Task: estimate the HSE06+SOC result for holes in BaPd(PO4)2 (C2/m).
Answer: highest power factor over relaxation time (300 K) 9.5 ×10¹⁰ W/(m K² s), highest power factor over relaxation time (600 K) 17 ×10¹⁰ W/(m K² s) and highest power factor over relaxation time (900 K) 22 ×10¹⁰ W/(m K² s)

Task: estimate the r2SCAN+SOC result for holes in ordered Mg0.25Hg0.5Cd0.25S (I-42m) (remark: The undoped crystal's own electrons and holes change the coefficient by 10 μV/K or more up to 10¹⁸ per cm³ at 900 K, and the second set's often at heavier doping and lower temperature too. Those values hang on the gap, and on giving electrons and holes the same relaxation time. r2SCAN usually makes a gap too narrow. HSE06 gives these bands a gap of 1.74 eV).
Answer: highest power factor over relaxation time (300 K) 16 ×10¹⁰ W/(m K² s), highest power factor over relaxation time (600 K) 47 ×10¹⁰ W/(m K² s) and highest power factor over relaxation time (900 K) 73 ×10¹⁰ W/(m K² s)

Task: estimate the r2SCAN+SOC result for electrons in triclinic WO3 (P-1).
Answer: highest power factor over relaxation time (300 K) 15 ×10¹⁰ W/(m K² s), highest power factor over relaxation time (600 K) 29 ×10¹⁰ W/(m K² s) and highest power factor over relaxation time (900 K) 45 ×10¹⁰ W/(m K² s)

Q: What does HSE06+SOC give for holes in cristobalite-like GeSe2 (I-42d)?
A: The highest power factor over relaxation time (with a coefficient of at least 100 microvolt per K, 300 K) is 6.4 ×10¹⁰ W/(m K² s).

Q: What does r2SCAN+SOC give for electrons in α-HgI2 (P42/nmc)?
A: The highest power factor over relaxation time (300 K) is 2.3 ×10¹⁰ W/(m K² s), the highest power factor over relaxation time (600 K) is 8.2 ×10¹⁰ W/(m K² s) and the highest power factor over relaxation time (900 K) is 14 ×10¹⁰ W/(m K² s).

Q: What does HSE06+SOC give for holes in Ba2MgAsP (Cmc21)?
A: The highest power factor over relaxation time (with a coefficient of at least 100 microvolt per K, 300 K) is 4.2 ×10¹⁰ W/(m K² s).

Q: What does r2SCAN+SOC give for electron carriers in Y2MoSiO8 (I-4)?
A: The highest power factor over relaxation time (300 K) is 9.3 ×10¹⁰ W/(m K² s), the highest power factor over relaxation time (600 K) is 13 ×10¹⁰ W/(m K² s) and the highest power factor over relaxation time (900 K) is 14 ×10¹⁰ W/(m K² s).

Q: What does r2SCAN+SOC give for holes in ordered Mg0.5Cd0.5GeP2 (I-4)?
A: The highest power factor over relaxation time (300 K) is 15 ×10¹⁰ W/(m K² s), the highest power factor over relaxation time (600 K) is 45 ×10¹⁰ W/(m K² s) and the highest power factor over relaxation time (900 K) is 69 ×10¹⁰ W/(m K² s).